{"compound": "Al2CS", "space_group": "I-42d", "method": "optB86b-vdW", "magnetic moment [μB/formula unit]": 0.00}
{"compound": "Nb2O2(SO4)3", "space_group": "Pna2_1", "method": "r²SCAN+rVV10", "magnetic moment [μB/formula unit]": 0.00}
{"compound": "MnVI4", "space_group": "Fdd2", "method": "r²SCAN+U+rVV10", "magnetic moment [μB/formula unit]": 0.00}
{"compound": "Mg2NbN3", "space_group": "C2/m", "method": "DFT (r2SCAN)", "magnetic moment [μB/formula unit]": 0.00}
{"compound": "Cs24Th11PoSe36", "space_group": "Cm", "method": "HSEsol", "magnetic moment [μB/formula unit]": 0.00}
{"compound": "LiGe2P3", "space_group": "Imm2", "method": "HSE06+D3", "magnetic moment [μB/formula unit]": 0.00}
{"compound": "GdU2O6", "space_group": "Imm2", "method": "r²SCAN+U", "magnetic moment [μB/formula unit]": 0.00}